Computed values

| Formula | Space group | System | Functional | Result | experimental value |
|---|---|---|---|---|---|
| cubic Au3 Bi2 Sb2 Y3 | I2_13, no. 199 | - | a learned potential, quasi-harmonic to first order, on a structure that the potential relaxed and DFT didn't | thermal expansion along c at 300 K by a learned potential 11.8 10⁻⁶/K | - |
| tetragonal Ba2 F2 O3 Zr1 | I-4m2, no. 119 | - | HSE | theoretical band gap 4.2 eV | - |
| NaGaSi2N4 | Pc | - | r²SCAN | magnetic moment 0.0 μB per atom | - |
| orthorhombic Au4 Ge4 La3 | Pmmn, no. 59 | - | GGA-PBEsol | magnetic moment 0.0 μB per atom | - |
| trigonal Al2 Ca1 P1 Si1 | P3m1, no. 156 | - | r²SCAN | magnetic moment 0.0 μB per atom | - |
| Li2HgSn | P4/nmm | - | r²SCAN | density 7.05 g/cm³; cohesive energy 2.04 eV/atom; states at Fermi level 0.20 per eV per atom | - |
| cubic Al1 Cu1 Hf2 | Fm-3m, no. 225 | - | r²SCAN | density 10.52 g/cm³; mean distance to the nearest neighbour 2.841 Å; lattice constant a 6.562 Å; mean distance from the Hf site to its 12 nearest neighbours 2.988 Å | - |
| KCaI2Br | Cmcm | - | r2SCAN+rVV10 | density 3.75 g/cm³; energy above competing phases -4 meV/atom; cohesive energy 3.44 eV/atom | - |
| triclinic Br1 F3 Ge1 Rb1 | P1, no. 1 | - | r²SCAN | density 3.83 g/cm³; cohesive energy 3.79 eV/atom | - |
| monoclinic Mn8 O21 Sr8 | P2/m, no. 10 | neutral missing oxygen atom (VO), in the oxygen-rich limit | r2SCAN+U | formation energy 1.7 eV | - |
| triclinic B1 Mo2 O12 Sb3 | P1, no. 1 | - | r²SCAN | density 4.60 g/cm³; energy above competing phases 56 meV/atom; cohesive energy 5.12 eV/atom | - |
| orthorhombic Pt1 Y2 | Pnma, no. 62 | - | r2SCAN, from the Fermi surface | mean plasma frequency 2.45 eV | - |
| trigonal Mo1 Nb1 Ta1 | P3m1, no. 156 | - | r²SCAN | bulk modulus 209 GPa | Mo1 Nb1 Ta1 (bcc, Im-3m): bulk modulus 174 GPa (polycrystal, as laser-clad deposit, some gas porosity) |
| monoclinic Cl3 Cr1 Tl1 | P2_1/c, no. 14 | - | r2SCAN+U+rVV10 | theoretical band gap 1.7 eV | - |
| tetragonal Al1 B1 P2 | P-4m2, no. 115 | (110)-plane biaxial strain: -2.25% | DFT-LDA | lowest optical phonon at the zone centre (negative if imaginary) 179.9 cm⁻¹ | - |
| trigonal Bi1 Ge1 O6 Sb1 | P312, no. 149 | - | r²SCAN | magnetic moment 0.0 μB per atom | - |